DFT results

We ran DFT (r2SCAN) on tetragonal PdZr$_5$ in P4/mmm and found that its hyperbolic bandwidth is 0.00 eV and its mean interband ε″ (800–2500 nm) is 49.
When tetragonal InAu$_2$Y$_2$ in P4/mbm is calculated with DFT (r2SCAN), the hyperbolic bandwidth is 0.00 eV and the mean interband ε″ (800–2500 nm) is 37.
When orthorhombic ZnAg$_2$Ca$_6$ in Fmmm is calculated with DFT (r2SCAN), the hyperbolic bandwidth is 0.00 eV and the mean interband ε″ (800–2500 nm) is 19.
When tetragonal ZnRh$_5$Mg$_2$Si$_2$ in P4/mbm is calculated with DFT (r2SCAN), the hyperbolic bandwidth is 0.00 eV and the mean interband ε″ (800–2500 nm) is 37.
We ran DFT (r2SCAN) on Hf6PdSe2 in P-62m and found that its hyperbolic bandwidth is 0.00 eV and its mean interband ε″ (800–2500 nm) is 41.
When orthorhombic Nb$_4$TaTi$_3$ in Immm is calculated with DFT (r2SCAN), the hyperbolic bandwidth is 0.00 eV and the mean interband ε″ (800–2500 nm) is 47.
When tetragonal Ga$_{12}$CuY$_3$ in P4/mmm is calculated with DFT (r2SCAN), the hyperbolic bandwidth is 0.00 eV and the mean interband ε″ (800–2500 nm) is 61.
We ran DFT (r2SCAN) on tetragonal Al$_4$Pd$_3$ScLa$_2$ in P-4m2 and found that its hyperbolic bandwidth is 0.00 eV and its mean interband ε″ (800–2500 nm) is 41.
When tetragonal Rh$_2$VNb$_5$ in P-4m2 is calculated with DFT (r2SCAN), the hyperbolic bandwidth is 0.00 eV and the mean interband ε″ (800–2500 nm) is 70.
We ran DFT (r2SCAN) on orthorhombic AlPtLa$_2$ in Amm2 and found that its hyperbolic bandwidth is 0.00 eV and its mean interband ε″ (800–2500 nm) is 39.
We ran r2SCAN+rVV10 on monoclinic La$_6$As$_3$P$_2$Se in C2/m and found that its hyperbolic bandwidth is 0.00 eV and its mean interband ε″ (800–2500 nm) is 0.95.
We ran DFT (r2SCAN) on HfMo5 in Cmmm and found that its hyperbolic bandwidth is 0.00 eV and its mean interband ε″ (800–2500 nm) is 42.
We ran DFT (r2SCAN) on tetragonal Ga$_3$Ni$_4$Ba$_2$Ge in P-4m2 and found that its hyperbolic bandwidth is 0.00 eV and its mean interband ε″ (800–2500 nm) is 31.
When rhombohedral PtLa$_2$Sr in R3m is calculated with DFT (r2SCAN), the hyperbolic bandwidth is 0.00 eV and the mean interband ε″ (800–2500 nm) is 33.
When orthorhombic AgPtSrBa in Amm2 is calculated with DFT (r2SCAN), the hyperbolic bandwidth is 0.00 eV and the mean interband ε″ (800–2500 nm) is 13.
When monoclinic GaIr$_2$Mg$_3$Ca$_2$ in Cm is calculated with DFT (r2SCAN), the hyperbolic bandwidth is 0.00 eV and the mean interband ε″ (800–2500 nm) is 38.
When hexagonal Au$_6$La$_2$Ge$_3$ in P-62m is calculated with DFT (r2SCAN), the hyperbolic bandwidth is 0.00 eV and the mean interband ε″ (800–2500 nm) is 41.
We ran DFT (r2SCAN) on tetragonal Pt$_4$Ca$_5$Li$_4$ in I4/m and found that its hyperbolic bandwidth is 0.00 eV and its mean interband ε″ (800–2500 nm) is 34.
We ran DFT (r2SCAN) on tetragonal diplatinum silicide and found that its hyperbolic bandwidth is 0.00 eV and its mean interband ε″ (800–2500 nm) is 15.
We ran DFT (r2SCAN) on tetragonal Ga$_3$Au$_4$AgCa$_2$ in P-4m2 and found that its hyperbolic bandwidth is 0.00 eV and its mean interband ε″ (800–2500 nm) is 35.
We ran DFT (r2SCAN) on Sc2TeSe in P63/mmc and found that its hyperbolic bandwidth is 0.00 eV and its mean interband ε″ (800–2500 nm) is 30.
We ran DFT (r2SCAN) on Rh2AuGa2 in P4/mbm and found that its hyperbolic bandwidth is 0.00 eV and its mean interband ε″ (800–2500 nm) is 32.
We ran r2SCAN+U on monoclinic BaW$_{16}$O$_{56}$P$_4$ in C2/m and found that its hyperbolic bandwidth is 0.42 eV and its mean interband ε″ (800–2500 nm) is 7.4.
We ran DFT (r2SCAN) on tetragonal Ir$_2$RhHf$_3$ in P4/mmm and found that its hyperbolic bandwidth is 0.00 eV and its mean interband ε″ (800–2500 nm) is 26.